{"formula": "tetragonal calcium titanate", "case": "+2.4% uniaxial strain along [100], other dimensions held", "xc": "G0W0+BSE", "exciton binding energy (lowest direct state) [eV]": 0.484, "index of refraction n at a wavelength of 589 nm accounting for electron-hole attraction": 2.452, "lab value": "unstrained CaTiO3 (orthorhombic, Pnma): refractive index 2.33 (at 589 nm)"}
{"formula": "monoclinic calcium peroxide (CaO2)", "sg": "C2/c", "case": "+1% uniaxial strain along [010]", "xc": "HSE06+BSE", "exciton binding energy (lowest direct state) [eV]": 1.989, "index of refraction n at a wavelength of 589 nm accounting for electron-hole attraction": 1.862, "lab value": "unstrained CaO2 (tetragonal, I4/mmm): refractive index 1.895 (at 589 nm)"}